Simulation summary

| crystal | symmetry | case | method | remark | result |
|---|---|---|---|---|---|
| Sc6IrO12 | R-3 | - | DFT (r2SCAN) | - | largest sphere-integrated spin magnetic moment 1.18 μ_B |
| SnGe4Se3Te2 | I4mm | +2% biaxial strain in the (110) plane, other dimensions held | DFT (PBEsol) | doubtful: the gap is so narrow that the bands may be inverted | CBM effective mass 0.14 m₀ |